* CsLiCN2 in P2/c, Sr on Cs's site: r2SCAN with HSE06 band edges zero-phonon line for hole capture in charge state 0 3.16 eV, structural relaxation energy after a defect of charge 0 captures a hole 1.44 eV, avg. phonon energy (h⁺ capture at q = 0) 34 meV, classical hole capture barrier (q = 0) 0.51 eV, PL peak position for radiative hole capture by the 0 charge state 1.72 eV, PL FWHM (300 K, hole capture, initial charge 0) 0.69 eV
* HfW₂N₄ (hafnium tungsten nitride) in Pnnm, (100)-oriented surface: r²SCAN E_vac − E_VBM 2.70 eV
* ScCmO₄ in P4/mmm: r²SCAN absorptive part of the interband relative permittivity at 3 eV 2.1, absorptive part of the interband relative permittivity at 5 eV 2.8
* Rb₂Se₂Te in Cmc2₁, holes in the valence band: r2SCAN + SOC (remark: The undoped crystal's own electrons and holes change the coefficient by 10 μV/K or more up to 10¹⁹ per cm³ at 900 K, and the second set's often at heavier doping and lower temperature too. Those values hang on the gap, and on giving electrons and holes the same relaxation time. r2SCAN usually makes a gap too narrow. HSE06 gives these bands a gap of 1.41 eV) Seebeck coefficient at 900 K and a carrier concentration of 1e+18 cm⁻³ 64 μV K⁻¹, Seebeck coefficient at 900 K and a carrier concentration of 1e+19 cm⁻³ 512 μV K⁻¹, Seebeck coefficient at 900 K and a carrier concentration of 1e+20 cm⁻³ 332 μV K⁻¹, Seebeck coefficient at 900 K and a carrier concentration of 1e+21 cm⁻³ 141 μV K⁻¹
* Hf3MnAl3Si2 in P-62m: r²SCAN C11 231 GPa, C12 76.6 GPa, C13 92.4 GPa, C33 243 GPa, C44 122 GPa
* F₄La₂Te in R3̄m, (101̄4)-oriented surface, F termination above F and La, from the bulk band edges: HSE CBM depth below vacuum 1.94 eV
* B₂GeO₈Tb₂ in Pbcn: r²SCAN energy spacing of the two uppermost valence bands 0.00 eV
* I₃O₉Sc in R3̄, free carriers (electrons): HSE06 + SOC Seebeck coefficient at 300 K and a carrier concentration of 1e+18 cm⁻³ -620 μV K⁻¹, Seebeck coefficient at 300 K and a carrier concentration of 1e+19 cm⁻³ -424 μV K⁻¹, Seebeck coefficient at 300 K and a carrier concentration of 1e+20 cm⁻³ -248 μV K⁻¹, Seebeck coefficient at 300 K and a carrier concentration of 1e+21 cm⁻³ -107 μV K⁻¹
* LiYMo3O8 in P3m1: r2SCAN+U C11 182 GPa, C12 94.8 GPa, C13 103 GPa, C33 180 GPa, C44 58.5 GPa, C14 -6.5 GPa
* intermetallic HfTi₂Ni₂ in P4/mbm: r²SCAN avg. Bader charge (Hf) 0.68 e, avg. Bader charge (Ti) 1.23 e, avg. Bader charge (Ni) -1.57 e
* ordered Nb₃In₀.₅Al₀.₅ in Pm3̄: r²SCAN ħω_p 4.00 eV, RMS Fermi velocity 2.87 ×10⁵ m/s, ρ_0λ product 9.65 ×10⁻¹⁶ Ω m²
* La₂SnI₂ (lanthanum tin iodide) in P3̄m1, atomically thin sheet, 1 monolayer: r2SCAN+D3(BJ) cleavage energy E_cl 0.19 J/m^2